Q: What does r2SCAN meta-GGA give for Na5NpS5 (space group C2/m)?
A: The me* is 5.80 m_0.